Q: What does hybrid DFT (HSE06) give for rhombohedral LuCa2SbO6 (R-3, no. 148)?
A: The cell volume V (hexagonal axes, Z = 3) is 392.1 Å³.

Q: What does DFT (PBEsol) give for rhombohedral Zn4PbSe3Te2 (R3m, no. 160)?
A: The cell volume V (hexagonal axes) is 805.6 Å³ and the number of formula units Z is 3.

Task: estimate the MACE-MPA-0 (machine-learned potential) result for monoclinic NiWTi2Si4 (Pm, no. 6).
Answer: cell volume V 110.8 Å³ and number of formula units Z 1

Task: estimate the DFT (PBEsol) result for orthorhombic Ni2RuMo (Pmm2, no. 25).
Answer: cell volume V 49.15 Å³ and number of formula units Z 1

Q: What does DFT (r2SCAN) give for MgZn3Se2Te2 (P3m1)?
A: The cell volume V is 214.0 Å³ and the number of atoms in the cell is 8.

Q: What does r2SCAN+rVV10 give for cubic NbAu3Te4 (P-43m, no. 215)?
A: The cell volume V (Z = 1) is 239.3 Å³ and the volume per atom is 29.91 Å³.

Task: estimate the MACE-MPA-0 (machine-learned potential) result for orthorhombic Ga4NAs3 (Cmmm, no. 65).
Answer: cell volume V 275.9 Å³ and number of formula units Z 2

Q: What does bond-order (force field) give for cubic zinc telluride (F-43m, no. 216)?
A: The cell volume V is 219.1 Å³, the number of atoms in the cell is 8 and the volume per atom is 27.39 Å³.

Task: estimate the DFT (PBEsol) result for tetragonal Au3BaSi (I4mm, no. 107).
Answer: cell volume V 218.5 Å³ and number of formula units Z 2

Q: What does DFT (r2SCAN) give for tetragonal Pt5FeMn3Sc (I41md, no. 109)?
A: The cell volume V is 603.2 Å³ and the number of formula units Z is 4.

Task: estimate the DFT (LDA) result for half-Heusler TiCoSb (F-43m).
Answer: cell volume V (12 atoms) 191.8 Å³ and volume per atom 15.98 Å³

Q: What does PET-MAD-S 1.6 (machine-learned potential) give for Ag3TiF7 (R3m)?
A: The cell volume V (hexagonal axes, Z = 3) is 433.7 Å³ and the volume per atom is 13.14 Å³.

Q: What does DFT (r2SCAN) give for trigonal TiHf3C2Te2 (P-3m1, no. 164)?
A: The cell volume V is 270.6 Å³, the number of formula units Z is 2 and the volume per atom is 16.91 Å³.

Q: What does hybrid DFT (HSE06) give for beta-NaFeO2-type lithium thiogallate?
A: The cell volume V (Z = 4) is 322.6 Å³.

Q: What does r2SCAN+rVV10 give for triclinic Sn7MoMg8Sb15Te (P1, no. 1)?
A: The cell volume V (Z = 1) is 1088 Å³.

Q: What does DFT (PBEsol) give for IrPdGe (P-62m)?
A: The cell volume V is 133.4 Å³ and the number of atoms in the cell is 9.

Task: estimate the HISS result for hexagonal ZnYP (P-6m2, no. 187).
Answer: cell volume V (3 atoms) 54.85 Å³ and volume per atom 18.28 Å³

Q: What does SevenNet-0 (machine-learned potential) give for orthorhombic Ni3CoSi8 (Cmmm, no. 65)?
A: The cell volume V (Z = 2) is 317.7 Å³ and the volume per atom is 13.24 Å³.

Task: estimate the DFT (r2SCAN) result for monoclinic strontium arsenate (P21/c, no. 14).
Answer: cell volume V (Z = 2) 456.0 Å³

Task: estimate the DFT (r2SCAN) result for triclinic Sn3GeRuP4 (P1, no. 1).
Answer: cell volume V (Z = 1) 189.5 Å³ and volume per atom 21.05 Å³

Q: What does DFT (r2SCAN) give for CaAg (Pm-3m)?
A: The cell volume V is 50.03 Å³ and the number of formula units Z is 1.

Task: estimate the CHGNet 0.3.0 (machine-learned potential) result for monoclinic strontium dialuminate (C2/c, no. 15).
Answer: cell volume V 647.8 Å³ and number of atoms in the cell 48

Q: What does DFT (r2SCAN) give for rhombohedral MgCs4Br6 (R-3c, no. 167)?
A: The cell volume V (hexagonal axes, 66 atoms) is 2711 Å³.

Q: What does DFT (r2SCAN) give for La2Ag4In5 (Immm)?
A: The cell volume V is 528.2 Å³ and the number of formula units Z is 2.